With DFT (r2SCAN), we obtain for intermetallic Mo₄Zn₅Ga₅ in Cmmm (spin-orbit: if heavy) a logarithmic average phonon frequency ω_log in r2SCAN, including any spin-orbit correction of 16.6 meV, a clean-limit London penetration depth (r2SCAN, with any spin-orbit correction) of 85 nm, a clean-limit coherence length (r2SCAN, with any SOC correction) of 240 nm, a relative spread of the superconducting gap over the Fermi surface (r2SCAN, with any SOC correction) of 109 % and a product λ⟨ω²⟩ of EPC constant and mean square phonon frequency in r2SCAN, with any SOC correction of 183 meV².